First-principles data

CaMg<sub>2</sub>SnCl<sub>8</sub> (P2/m) / r2SCAN+rVV10 / Mg–Cl nearest-neighbor distance: 2.49 angstrom / Ca–Cl nearest-neighbor distance: 2.70 angstrom / Sn–Cl nearest-neighbor distance: 2.80 angstrom